Simulation summary

| crystal | method | separation work [J m⁻²] | work of adhesion (limited to the metal's work of cohesion) [J m⁻²] | contact angle (CA) [degrees] | interlayer distance at the interface [Å] |
|---|---|---|---|---|---|
| CuAu(101) on IrSi(011) (MnP structure) | r²SCAN+rVV10 | 2.61 | 2.61 | 31 | 1.81 |